DFT results

tetragonal La2Pd3ZnSn4 (No. 115) by r2SCAN meta-GGA => hull distance 7 meV per atom, cohesive energy per atom 4.26 eV per atom, Fermi-level density of states 0.38 per eV per atom, γ_bare 9.1 mJ/(mol K²), mass density 8.29 g/cc, energy of formation including the spin-orbit interaction -0.792 eV per atom
monoclinic Nb2CoGe (No. 11) by r2SCAN meta-GGA => hull distance 105 meV per atom, cohesive energy per atom 5.68 eV per atom, Fermi-level density of states 0.65 per eV per atom, γ_bare 6.12 mJ/(mol K²), mass density 8.44 g/cc
La3GeTe2 (C2/c) by r2SCAN+rVV10 => hull distance 13 meV per atom, cohesive energy per atom 5.27 eV per atom, Fermi-level density of states 0.36 per eV per atom, γ_bare 5.10 mJ/(mol K²), mass density 6.27 g/cc, energy of formation including the spin-orbit interaction -1.642 eV per atom
monoclinic Mo2Zn2Al7 (No. 12) by r2SCAN meta-GGA => hull distance 79 meV per atom, cohesive energy per atom 3.76 eV per atom, Fermi-level density of states 0.37 per eV per atom, γ_bare 9.5 mJ/(mol K²), mass density 4.93 g/cc